First-principles data

Task: estimate the r2SCAN+rVV10 result for Li4PrZnSb3 (space group R3m) (remark: 4f moments left out).
Answer: net magnetic moment 0.0 μB/atom

Task: estimate the MACE-MPA-0 (machine-learned potential) result for TiTaGe2 (space group P4/mmm) (remark: without LO-TO splitting).
Answer: highest zone-center phonon frequency 254 cm-1

Task: estimate the r2SCAN result for BaIrAs (space group P-6m2).
Answer: calculated band gap 0.0 eV

Task: estimate the r2SCAN+rVV10 result for KMo3Te3 (space group P6_3/m) (wavelength: 633, thickness: 10).
Answer: yellowness b* -3, chroma C* 3, share of sunlight that a flat surface absorbs 61 %, share of daylight that a film 10 nm thick passes 33 % and width of the hyperbolic range of photon energy 0.30 eV

Task: estimate the r2SCAN result for CsAu2Sn2 (space group P-3m1).
Answer: density 7.60 g/cm³, cohesive energy 3.02 eV/atom and states at Fermi level 0.463 per eV per atom

Task: estimate the PBEsol result for GeSi3 (space group P3m1) (biaxial ε∥ = -1.6%, (0001) plane) (remark: doubtful).
Answer: lattice thermal conductivity along the c axis at 300 K 40.17 W/(m K)
Experimentally, Si0.75Ge0.25 (alloy, amorphous) has a thermal conductivity of 0.76 W/(m K) (film, differential 3-omega).

Task: estimate the r2SCAN result for B33 ZrNi ((001) biaxial strain, ε∥ = -2.4%, ε⊥ = 0).
Answer: density of states within about 0.2 eV of the Fermi level 0.550 states/eV per atom, mean Fermi velocity 3.526 10⁵ m/s, energy relative to the unstrained cell 19.96 meV/atom and mean in-plane stress, positive in tension -8.281 GPa

Task: estimate the r2SCAN+rVV10 result for HgAl2Se4 (space group Fd-3m).
Answer: formation energy -0.8 eV/atom